Task: estimate the r2SCAN meta-GGA result for Zr2AsO2 in No. 139.
Answer: volume of the conventional unit cell 145.1 Å³, number of atoms in the cell 10 and volume per atom 14.51 Å³

Task: estimate the GFN1-xTB (tight binding) result for TiO3 in Cmcm.
Answer: volume of the conventional unit cell (Z = 4) 147.4 Å³

Task: estimate the DFT (PBE) result for Na2Mn2AsP in No. 99 (remark: not the ground state).
Answer: volume of the conventional unit cell (6 atoms) 104.9 Å³

Task: estimate the DFT-LDA result for Hf3C2Sb in No. 194.
Answer: volume of the conventional unit cell 179.8 Å³ and number of atoms in the cell 12

Q: What does optPBE-vdW give for LaAuTe2 in No. 7?
A: The volume of the conventional unit cell (Z = 2) is 306.0 Å³.

Task: estimate the DFT-LDA result for Mg2SSe in No. 115.
Answer: volume of the conventional unit cell (4 atoms) 94.47 Å³

Q: What does DFT (PBEsol) give for Co8Ag in No. 139?
A: The volume of the conventional unit cell is 199.5 Å³ and the number of atoms in the cell is 18.

Q: What does PBEsol+D3(BJ) give for Li3SbS4 in No. 215?
A: The volume of the conventional unit cell is 205.8 Å³ and the number of formula units Z is 1.

Q: What does r2SCAN meta-GGA give for NaBiSe2 in No. 166?
A: The volume of the conventional unit cell (hexagonal axes) is 322.9 Å³, the number of atoms in the cell is 12 and the volume per atom is 26.91 Å³.

Q: What does PET-OMat-S (machine-learned potential) give for LaPdCuSn2 in No. 11?
A: The volume of the conventional unit cell is 225.5 Å³ and the number of formula units Z is 2.

Task: estimate the HSE06 hybrid DFT result for TiWMoCo in No. 44 (remark: doubtful: the cells may be in different spin or electronic states, so their differences needn't come from the stated change).
Answer: volume of the conventional unit cell 118.9 Å³ and number of formula units Z 2

Q: What does DFT (PBEsol) give for SnSiO4 in No. 5?
A: The volume of the conventional unit cell is 435.0 Å³, the number of formula units Z is 4 and the volume per atom is 18.12 Å³.